First-principles data

* MgGaAlTe4 (I-4), at 300 K: r2SCAN+rVV10 grain-interior phonon thermal conductivity parallel to a at 100 nm grain size 2.4 W/m-K, lattice contribution to the thermal conductivity along b within one grain of size 100 nm 2.4 W/m-K, c-axis κ_ph within one 100 nm crystallite 3.2 W/m-K
* film of cubic La (100) on monoclinic HfZrO4 (001) [ferroelectric hafnia (100)]: r2SCAN+rVV10 d_min (film–substrate) 2.41 Å, interface dipole potential step ΔV -1.11 eV